First-principles data

## W2ZnO6 (Cc, #9)
r²SCAN+U results
distance to the convex hull: 105 meV per atom
mass density: 8.24 g/cm³

## PbFe2(AsO4)2(OH)2 (C2/m)
r²SCAN+U results
mean Pb on-site force constant: 70 N/m
mean Fe on-site force constant: 247 N/m
mean H on-site force constant: 250 N/m
mean As on-site force constant: 746 N/m
mean O on-site force constant: 275 N/m

## layered perovskite Ti3La2Li2O10 (101) surface, top layer O, then La, from the bulk band edges
HSE06 results
E_vac − E_CBM: 2.13 eV

## TiPb2O3 (P21/m, #11), no spin
r²SCAN+U+rVV10 results
mass density: 8.85 g/cm³
density of states at the Fermi energy: 0.101 per eV per atom

## CsBaP (P4/nmm)
r2SCAN results
remark: doubtful
hole effective mass (harmonic mean over directions): 1.140 mₑ

## YTaO8Te2 (Cmce, #64)
r2SCAN results
G-modulus: 48.5 GPa
tensile modulus: 121 GPa
Poisson coefficient: 0.25
mass density: 6.52 g/cm³
K: 75.3 GPa
A_U: 0.73

## YPt7Sb2P2 (I4/mmm)
r2SCAN results
intensity reflection coefficient at 450 nm: 59 %
intensity reflection coefficient at 550 nm: 60 %
intensity reflection coefficient at 633 nm: 57 %
intensity reflection coefficient at 650 nm: 57 %

## Cu2CsGeF8 (C2/m, #12)
r2SCAN results
volume per atom: 15.0 Å³ per atom

## Ti7Mn8ZnH2 (Cmmm)
r2SCAN results
mass density: 5.83 g/cm³
cohesion energy: 3.74 eV/atom
density of states at the Fermi energy: 0.83 per eV per atom

## C4H14Cl2N2OV (C2/c, #15)
r²SCAN+rVV10 results
electric field gradient V_zz at N: -6.20 ×10²¹ V/m²
asymmetry parameter η of the N EFG tensor: 0.39
abs(C_Q) for N: 3.07 MHz
highest nuclear quadrupole resonance frequency of nitrogen: 2.60 MHz
electric field gradient V_zz at V: 6.89 ×10²¹ V/m²
asymmetry parameter η of the V EFG tensor: 0.50

## BSbO4 (F-43m, #216)
PBEsol results
lowest Γ-point phonon frequency excluding acoustic modes (imaginary reported as negative): -195.4 1/cm
⟨ε_∞⟩: 2.843
mean long-wavelength refractive index: 1.686
n_e − n_o: 0.000

## crystalline NbVN2 on amorphous ZrO2 with 7 O/nm² between them
r²SCAN with HSE06 band edges results
remark: a learned potential made the glass; doubtful
Schottky barrier Φ_p: 2.781 eV

## K2PbHfTe4 (P2/m)
r²SCAN+rVV10 results
effective hole mass along a direction 4° from the a axis: 0.25 mₑ
b-axis hole effective mass: 0.46 mₑ
hole eff. mass (4° from ab-plane normal): 2.4 mₑ

## Nb2SeS2 (Cmcm, #63)
r²SCAN+rVV10 results
volume per atom: 19.4 Å³ per atom

## ZnNi2Ba (R-3m, #166)
r2SCAN results
unscreened free-carrier plasma energy ħω_p: 4.63 eV
smallest eigenvalue of the unscreened plasma frequency tensor: 2.50 eV
lowest plasmon energy: 8.85 eV
quasi-static Q_LSPR (−ε_1/ε_2) at 633 nm: 0.07
solar absorptivity of the opaque material: 44 %
daylight transmittance of a 10 nm film: 32 %

## CsZr2As3O12 (R-3c, #167)
r2SCAN results
mean Cs on-site force constant: 35 N/m
mean Zr on-site force constant: 370 N/m
mean As on-site force constant: 808 N/m
mean O on-site force constant: 273 N/m

## PtNi4Np (111) surface (F-43m, #216)
r2SCAN results
specific surface energy: 1.74 J m-2

## DyFe4Al8 (I4/mmm)
r2SCAN results
density of states at the Fermi energy: 0.47 per eV per atom

## L12 Ir3Ta (111) surface (Pm-3m, #221), top layer Ir3Ta, then Ir3Ta
r2SCAN results
specific surface energy: 2.92 J m-2

## Ga5CuS8 (P-42m, #111), valence-band holes
HSE06 + spin-orbit coupling results
Seebeck coefficient at 300 K and a carrier concentration of 1e+18 cm⁻³: 677 uV/K
Seebeck coefficient at 300 K and a carrier concentration of 1e+19 cm⁻³: 479 uV/K
Seebeck coefficient at 300 K and a carrier concentration of 1e+20 cm⁻³: 282 uV/K
Seebeck coefficient at 300 K and a carrier concentration of 1e+21 cm⁻³: 99 uV/K

## KTlI2 (R3m)
r2SCAN results
volume per atom: 44.7 Å³ per atom

## Zn5Ir2Ca5 (C2/m, #12)
r2SCAN results
Ca-3d N(E_F) per eV per Ca atom: 0.39
Ir-5d N(E_F) per eV per Ir atom: 0.37
Zn-3d N(E_F) per eV per Zn atom: 0.007

## InNi4Sb (Cmcm, #63)
MACE-MPA-0 (machine-learned potential) results
VRH shear modulus G: 59.17 GPa
Young's modulus (Voigt–Reuss–Hill average): 154.4 GPa
ν (Hill average): 0.305
v_L (polycrystal): 4.836 km/s
aggregate shear-wave velocity V_S: 2.563 km/s
θ_D from elastic constants: 349.9 K

## Cd4OS3 (Pmn21), (010) surface, ending in Cd over S, from the bulk band edges
HSE06 results
E_vac − E_CBM: 4.72 eV